First-principles data

1. ZrInSb (P4/nmm): r2SCAN+rVV10 Zr 4d contribution to N(EF) in states per eV per Zr atom 0.55, In 5s contribution to N(EF) in states per eV per In atom 0.091, In 5p contribution to N(EF) in states per eV per In atom 0.36, Sb 5s contribution to N(EF) in states per eV per Sb atom 0.044, Sb 5p contribution to N(EF) in states per eV per Sb atom 0.15
2. YIr3B2 (P6/mmm): r²SCAN percentage lattice strain Δa/a at 1% volume dilatation 0.30, axial strain εc (%) at a volume strain of 1% 0.41
3. Ti2CuHg (P4mm): r²SCAN B0 121 GPa
4. ordered GaAs0.75P0.25 (P-43m): r²SCAN (remark: signs depend on the cell's orientation) bare electronic contribution to r41 2.80 pm/V
5. La2YRhO6 (P2_1/c), F substituting for O (F_{O}), site 4e at 0.15 0.04 0.26: r2SCAN with HSE06 band edges ZPL for capture of a valence-band hole (initial charge state 0) 2.18 eV, Franck-Condon shift dFC for capture of a hole by a center of charge 0 1.26 eV, mean phonon energy ħω for hole capture at q = 0 45 meV, lower-bound estimate of the Huang–Rhys parameter S for hole trapping in charge state 0 28.2, crossing-point barrier for nonradiative multiphonon hole capture by the center in charge state 0 0.17 eV, free-to-bound emission peak (radiative hole capture, initial q = 0) 0.92 eV
6. Fr2KLaCl6 (Fm-3m): r2SCAN+rVV10 E above hull 30 meV atom⁻¹, density ρ 3.77 g cm⁻³, formation energy with SOC -2.511 eV per atom
7. Hf2Pd9Cu (P4/mmm): r²SCAN B0 182 GPa
8. Ca2TaO3 (Immm): HSE06 electronic DOS in a window of about ±0.2 eV centered on the Fermi energy 0.260 states/eV per atom